Computed values

crystal, space group, case, method, result, measured
InScNiTe3, #63, -, r2SCAN+rVV10, hull distance 114 meV/atom; cohesion energy 3.88 eV per atom; density of states at the Fermi level 0.45 per eV per atom; unrenormalized Sommerfeld coefficient γ0 6.42 mJ/(mol K²); theoretical density 6.45 g/cm^3; SOC-corrected formation energy -0.662 eV per atom, -
Mo6AgSe6, #12, -, r2SCAN+rVV10, hull distance 70 meV/atom; cohesion energy 4.71 eV per atom; density of states at the Fermi level 0.33 per eV per atom; unrenormalized Sommerfeld coefficient γ0 10.0 mJ/(mol K²); theoretical density 6.88 g/cm^3, -
Zn2Pt3Mo, #123, -, r2SCAN, hull distance 22 meV/atom; cohesion energy 4.78 eV per atom; density of states at the Fermi level 0.45 per eV per atom; unrenormalized Sommerfeld coefficient γ0 6.30 mJ/(mol K²); theoretical density 15.48 g/cm^3; SOC-corrected formation energy -0.495 eV per atom, -
U2ThCs3Te6, #12, -, r2SCAN+rVV10, cohesion energy 4.29 eV per atom; density of states at the Fermi level 0.34 per eV per atom; unrenormalized Sommerfeld coefficient γ0 9.5 mJ/(mol K²); theoretical density 6.42 g/cm^3; SOC-corrected formation energy -1.289 eV per atom, -
MgCaBa4, #123, -, r2SCAN, hull distance 22 meV/atom; cohesion energy 2.00 eV per atom; density of states at the Fermi level 0.95 per eV per atom; unrenormalized Sommerfeld coefficient γ0 13.44 mJ/(mol K²); theoretical density 3.11 g/cm^3, -
LaSbP2, #8, -, r2SCAN, hull distance 86 meV/atom; cohesion energy 4.18 eV per atom; density of states at the Fermi level 0.01 per eV per atom; unrenormalized Sommerfeld coefficient γ0 0.08 mJ/(mol K²); theoretical density 5.41 g/cm^3; SOC-corrected formation energy -0.868 eV per atom, -
NiZr2Ge, #11, -, PBEsol+DMFT, γel 8.676 mJ/(mol K²), -
Zn2Au2Ni, #12, -, r2SCAN, hull distance 65 meV/atom; cohesion energy 3.03 eV per atom; density of states at the Fermi level 0.36 per eV per atom; unrenormalized Sommerfeld coefficient γ0 4.30 mJ/(mol K²); theoretical density 13.3 g/cm^3; SOC-corrected formation energy -0.159 eV per atom, -
Ir3Fe, #123, -, r2SCAN, hull distance 51 meV/atom; cohesion energy 6.57 eV per atom; density of states at the Fermi level 0.73 per eV per atom; unrenormalized Sommerfeld coefficient γ0 6.84 mJ/(mol K²); theoretical density 19.14 g/cm^3; SOC-corrected formation energy -0.066 eV per atom, "Ir3Fe (chengdeite, Pm-3m): density = 19.3 g/cm³ (X-ray density)"
Al2La3O7, #139, -, r2SCAN, hull distance 63 meV/atom; cohesion energy 6.72 eV per atom; density of states at the Fermi level 0.19 per eV per atom; unrenormalized Sommerfeld coefficient γ0 5.4 mJ/(mol K²); theoretical density 6.73 g/cm^3, -
"co-substituted Cu6Sn5 (Pd on 1/12 Cu sites, Zn on 1/10 Sn sites)", -, -, r2SCAN, volume change on formation from the elements -5.10 %; ΔfH -0.0862 eV/atom; signed distance to the convex hull of competing phases (negative if stable) 0.013 eV/atom, -
AlGa12Zn6, #148, -, r2SCAN, hull distance 81 meV/atom; cohesion energy 2.37 eV per atom; density of states at the Fermi level 0.32 per eV per atom; unrenormalized Sommerfeld coefficient γ0 14.1 mJ/(mol K²); theoretical density 6.23 g/cm^3, -
Bi9La2Ca, #123, -, r2SCAN+rVV10, hull distance 35 meV/atom; cohesion energy 3.37 eV per atom; density of states at the Fermi level 0.53 per eV per atom; unrenormalized Sommerfeld coefficient γ0 15.0 mJ/(mol K²); theoretical density 9.94 g/cm^3; SOC-corrected formation energy -0.553 eV per atom, -
Ga2Rh2ZrHfMg2, #115, "100% unlike-species pairs, P-4m2 ordering", PBEsol+DMFT, γel 11.160 mJ/(mol K²), -
Zr5Si3P, #193, -, r2SCAN, hull distance 56 meV/atom; cohesion energy 6.12 eV per atom; density of states at the Fermi level 0.38 per eV per atom; unrenormalized Sommerfeld coefficient γ0 8.10 mJ/(mol K²); theoretical density 5.76 g/cm^3, -
(110)-oriented InPd2Zr3 surface, #123, film 4.4 angstroms in thickness, PBEsol+DMFT, γel 30.936 mJ/(mol K²), -